Calculations on orthorhombic BaCuScSe3 [Cmcm, #63] with HSEsol yield a magnetic moment of 0.00 μB per formula unit.
With r²SCAN, we obtain for tetragonal ZrCu4Al2 [I4/mmm, #139] a total spin moment per formula unit of 0.00 μB.
With r2SCAN+rVV10, we obtain for cubic Tl3PaSe4 [I-43m, #217] a magnetic moment of 0.00 μB/formula unit.
With PBEsol+SOC, we obtain for monoclinic MnTe5 [P2/m, #10] a total magnetic moment per formula unit of 0.00 μB.